Calculations on diphosphorus triselenide in P2_1/c with HSE06+D3 yield a mean distance from Se to its 2 nearest neighbours of 2.274 Å.
With DFT (r2SCAN), we obtain for ordered K2PbSTe0.5Se0.5 in Pm a mean distance from Se to its 2 nearest neighbours of 2.896 Å and a mean distance from Te to its 2 nearest neighbours of 3.073 Å.